First-principles data

With r2SCAN, we obtain for YbBi2O4I (space group P4/mmm, #123) a hole mass (in the ab plane) of 0.50 m_e.

Calculations on SrAg2GeSeS3 (space group P1, #1) with r2SCAN yield a largest Pockels coefficient of 4.83 pm/V, a largest n3r of 75.6 pm/V and a largest n3r over the permittivity along the field of 5.36 pm/V.

With r2SCAN, we obtain for BaPt2Sn2 (space group P21/m, #11) a formation energy of -0.87 eV per atom.

Calculations on Ba4B2ON4 (space group Cmce, #64) with HSE06 yield a calculated band gap of 4.00 eV.

With vdW-DF-cx, we obtain for ZnCdSe2 (space group Pmn21) an energy of mixing from ZnSe and CdSe in the P42/mnm structure of -4.394 meV/atom.

With r2SCAN+U, we obtain for Ti2VO3(PO4) (space group P1, #1) a shear modulus of 54.2 GPa, a Young's modulus of 143 GPa, a Poisson ratio of 0.32, a density of 3.67 g/cm³, a hydrostatic bulk modulus of 130 GPa and a universal anisotropy index of 1.1.

Calculations on PtRhTe2 (space group Amm2, #38) with r2SCAN yield a colour CIELAB (L*) of 78, a colour CIELAB (a*) of 1, a colour CIELAB (b*) of 2 and a colour CIELAB (C*) of 3.

With r2SCAN, we obtain for ScNiGe (space group Pnma) a colour CIELAB (L*) of 73, a colour CIELAB (a*) of 2, a colour CIELAB (b*) of 2 and a colour CIELAB (C*) of 3.

With HSE06, we obtain for BaNb2Te4 (space group Pbcm, #57) a calculated least direct gap of 0.94 eV, a density of 6.46 g/cm³ and an energy above competing phases of 80 meV/atom.

With r2SCAN, we obtain for ZnAl2S4 (space group I-4) a highest phonon frequency of 503 cm-1, a highest longitudinal phonon frequency at gamma of 503 cm-1, a mean phonon frequency of 268 cm-1, a Debye temperature of the mean phonon frequency of 515 K, a widest phonon gap of 49 cm-1 and a zero point energy of 49.9 meV/atom.

Calculations on AlAm3O5 (space group I4/mcm, #140) with r2SCAN yield a field gradient Vzz (Al) of -1.26 ×10²¹ V/m², a field gradient's asymmetry (Al) of 0.00, a quadrupole coupling size (Al) of 4.46 MHz and a highest NQR line (Al) of 1.34 MHz.

With r2SCAN, we obtain for Nb2Ru5GaB2 (space group P4/mbm, #127) a plasma frequency of 3.60 eV, a rms Fermi velocity of 3.89 ×10⁵ m/s, a resistivity times mean free path of 15.9 ×10⁻¹⁶ Ω m², a lowest plasma frequency of 2.01 eV, a highest plasma frequency of 5.55 eV and a resistivity times mean free path along best axis of 7.25 ×10⁻¹⁶ Ω m².

With r2SCAN, we obtain for MnFe3Ni6 (space group P21/m, #11) a magnetisation of 1.72 T and a spin polarisation at Fermi level of -47 %.

With r2SCAN, we obtain for the Fe6Ga2B(110) surface (space group Fm-3m, #225) a surface energy of 2.04 J/m².

Calculations on La4Sb2AsTe (space group P2/m) with r2SCAN+rVV10 yield a states at the Fermi level per eV per atom of its element (Te 5s) of 0.002 and a states at the Fermi level per eV per atom of its element (Te 5p) of 0.046.

Calculations on CuAl2-type iron distannide with r2SCAN yield a log moment slope with log volume of 1.22 and a hydrostatic bulk modulus of 79.7 GPa.